Calculated properties

ClORb4 in C2/c / r²SCAN+rVV10 / energy above the ground-state hull 58 meV/atom / atomisation energy per atom 2.52 eV per atom / density of states at the Fermi level 0.25 per eV per atom / γ_band 3.54 mJ/(mol K²) / crystal density 2.53 g/cc
GaW4S8 in F-43m / r²SCAN / energy above the ground-state hull 76 meV/atom / atomisation energy per atom 5.26 eV per atom / density of states at the Fermi level 0.63 per eV per atom / γ_band 19.4 mJ/(mol K²) / crystal density 7.58 g/cc / E_form (SOC) -0.766 eV per atom
GaSr4Zn3 in Pmm2 / r²SCAN / energy above the ground-state hull 14 meV/atom / atomisation energy per atom 2.07 eV per atom / density of states at the Fermi level 0.70 per eV per atom / γ_band 13.28 mJ/(mol K²) / crystal density 4.10 g/cc
Ag4Ge2Te5 in R-3m / r²SCAN+rVV10 / energy above the ground-state hull 89 meV/atom / atomisation energy per atom 3.01 eV per atom / density of states at the Fermi level 0.43 per eV per atom / γ_band 11.2 mJ/(mol K²) / crystal density 6.80 g/cc / E_form (SOC) 0.022 eV per atom
Ag3Ti in P4/nmm / r²SCAN / energy above the ground-state hull 2 meV/atom / atomisation energy per atom 3.35 eV per atom / density of states at the Fermi level 0.32 per eV per atom / γ_band 3.04 mJ/(mol K²) / crystal density 8.96 g/cc
PtRu2Ta in P4/mmm / r²SCAN / energy above the ground-state hull 0.0 meV/atom / atomisation energy per atom 7.06 eV per atom / density of states at the Fermi level 0.70 per eV per atom / γ_band 6.60 mJ/(mol K²) / crystal density 16.27 g/cc / E_form (SOC) -0.501 eV per atom
Ca6InZn2 in Immm / r²SCAN / energy above the ground-state hull 18 meV/atom / atomisation energy per atom 2.25 eV per atom / density of states at the Fermi level 0.60 per eV per atom / γ_band 12.78 mJ/(mol K²) / crystal density 2.85 g/cc
AlRu2Ti in P4/mmm / r²SCAN / energy above the ground-state hull 0.0 meV/atom / atomisation energy per atom 6.04 eV per atom / density of states at the Fermi level 0.58 per eV per atom / γ_band 5.44 mJ/(mol K²) / crystal density 8.33 g/cc
InY8Zn2 in C2/m / r²SCAN / energy above the ground-state hull 47 meV/atom / atomisation energy per atom 3.72 eV per atom / density of states at the Fermi level 0.81 per eV per atom / γ_band 20.9 mJ/(mol K²) / crystal density 5.17 g/cc
NiRh6Pd in C2/m / r²SCAN / energy above the ground-state hull 54 meV/atom / atomisation energy per atom 5.12 eV per atom / density of states at the Fermi level 1.19 per eV per atom / γ_band 22.48 mJ/(mol K²) / crystal density 11.98 g/cc
Ca2CuN2Rh in Pmmm / r²SCAN / energy above the ground-state hull 15 meV/atom / atomisation energy per atom 4.52 eV per atom / density of states at the Fermi level 0.39 per eV per atom / γ_band 5.58 mJ/(mol K²) / crystal density 4.82 g/cc
Y3NiGa2 in Pnma / r²SCAN / energy above the ground-state hull 23 meV/atom / atomisation energy per atom 4.39 eV per atom / density of states at the Fermi level 0.78 per eV per atom / γ_band 11.04 mJ/(mol K²) / crystal density 5.63 g/cc
AgZn15 in P-6m2 / r²SCAN / energy above the ground-state hull 5 meV/atom / atomisation energy per atom 1.57 eV per atom / density of states at the Fermi level 0.17 per eV per atom / γ_band 6.2 mJ/(mol K²) / crystal density 7.93 g/cc
NiSc6Si2 in P-62m / r²SCAN / energy above the ground-state hull 50 meV/atom / atomisation energy per atom 4.78 eV per atom / density of states at the Fermi level 0.66 per eV per atom / γ_band 13.95 mJ/(mol K²) / crystal density 3.58 g/cc
Sc4Ir3Pd in P4/mmm / r²SCAN / energy above the ground-state hull 5 meV/atom / atomisation energy per atom 6.27 eV per atom / density of states at the Fermi level 0.30 per eV per atom / γ_band 5.60 mJ/(mol K²) / crystal density 10.6 g/cc / E_form (SOC) -1.060 eV per atom
ScRuIrGa in F-43m / r²SCAN / energy above the ground-state hull 33 meV/atom / atomisation energy per atom 5.77 eV per atom / density of states at the Fermi level 0.68 per eV per atom / γ_band 6.44 mJ/(mol K²) / crystal density 11.35 g/cc / E_form (SOC) -0.688 eV per atom
CaMg3Pd in Cmmm / r²SCAN / energy above the ground-state hull 9 meV/atom / atomisation energy per atom 2.65 eV per atom / density of states at the Fermi level 0.51 per eV per atom / γ_band 6.00 mJ/(mol K²) / crystal density 3.13 g/cc
Hf3Ir7Si4 in C2/m / r²SCAN / energy above the ground-state hull 0.0 meV/atom / atomisation energy per atom 7.27 eV per atom / density of states at the Fermi level 0.37 per eV per atom / γ_band 12.0 mJ/(mol K²) / crystal density 15.57 g/cc / E_form (SOC) -0.997 eV per atom
MgCrFe2B4 in Pmmm / r²SCAN / energy above the ground-state hull 36 meV/atom / atomisation energy per atom 5.15 eV per atom / density of states at the Fermi level 0.21 per eV per atom / γ_band 4.00 mJ/(mol K²) / crystal density 5.28 g/cc
MnCu5 in C2/m / r²SCAN / energy above the ground-state hull 26 meV/atom / atomisation energy per atom 3.79 eV per atom / density of states at the Fermi level 0.35 per eV per atom / γ_band 4.98 mJ/(mol K²) / crystal density 8.61 g/cc
Pd2PtSn in F-43m / r²SCAN / energy above the ground-state hull 63 meV/atom / atomisation energy per atom 4.70 eV per atom / density of states at the Fermi level 0.41 per eV per atom / γ_band 3.84 mJ/(mol K²) / crystal density 13.49 g/cc / E_form (SOC) -0.396 eV per atom
SbSiV in P4/nmm / r²SCAN / energy above the ground-state hull 76 meV/atom / atomisation energy per atom 4.26 eV per atom / density of states at the Fermi level 0.19 per eV per atom / γ_band 1.35 mJ/(mol K²) / crystal density 6.81 g/cc / E_form (SOC) -0.292 eV per atom
Au4SnY in P6/mmm / r²SCAN / energy above the ground-state hull 81 meV/atom / atomisation energy per atom 3.98 eV per atom / density of states at the Fermi level 0.40 per eV per atom / γ_band 5.64 mJ/(mol K²) / crystal density 13.29 g/cc / E_form (SOC) -0.465 eV per atom
IrMnSe4 in P2/m / r²SCAN+rVV10 / energy above the ground-state hull 55 meV/atom / atomisation energy per atom 4.14 eV per atom / density of states at the Fermi level 0.39 per eV per atom / γ_band 5.52 mJ/(mol K²) / crystal density 7.73 g/cc / E_form (SOC) -0.499 eV per atom
ScCu3Ge2 in C2/m / r²SCAN / energy above the ground-state hull 55 meV/atom / atomisation energy per atom 4.23 eV per atom / density of states at the Fermi level 0.28 per eV per atom / γ_band 3.96 mJ/(mol K²) / crystal density 7.18 g/cc
ordered ScGa1.5Al0.5 in P63/mmc / r²SCAN / energy above the ground-state hull 47 meV/atom / atomisation energy per atom 3.92 eV per atom / density of states at the Fermi level 0.49 per eV per atom / γ_band 3.45 mJ/(mol K²) / crystal density 5.21 g/cc
La2PdZn3Ge4 in P-4m2 / r²SCAN / energy above the ground-state hull 31 meV/atom / atomisation energy per atom 3.81 eV per atom / density of states at the Fermi level 0.30 per eV per atom / γ_band 7.1 mJ/(mol K²) / crystal density 7.38 g/cc
La2Ni3Ru in R-3m / r²SCAN / energy above the ground-state hull 11 meV/atom / atomisation energy per atom 4.94 eV per atom / density of states at the Fermi level 0.63 per eV per atom / γ_band 8.94 mJ/(mol K²) / crystal density 9.16 g/cc
C3Cu3Mn2Sc4 in C2/c / r²SCAN / energy above the ground-state hull 125 meV/atom / atomisation energy per atom 5.05 eV per atom / density of states at the Fermi level 0.39 per eV per atom / γ_band 10.9 mJ/(mol K²) / crystal density 5.10 g/cc
Ag6GaZn5 in Cmmm / r²SCAN / energy above the ground-state hull 34 meV/atom / atomisation energy per atom 2.30 eV per atom / density of states at the Fermi level 0.23 per eV per atom / γ_band 6.5 mJ/(mol K²) / crystal density 9.23 g/cc
Ir3PdSi4Y2 in P-4m2 / r²SCAN / energy above the ground-state hull 43 meV/atom / atomisation energy per atom 6.32 eV per atom / density of states at the Fermi level 0.42 per eV per atom / γ_band 9.8 mJ/(mol K²) / crystal density 9.67 g/cc / E_form (SOC) -1.076 eV per atom
Cu12SiZn3 in P4/mmm / r²SCAN / energy above the ground-state hull 9 meV/atom / atomisation energy per atom 3.56 eV per atom / density of states at the Fermi level 0.29 per eV per atom / γ_band 10.9 mJ/(mol K²) / crystal density 8.66 g/cc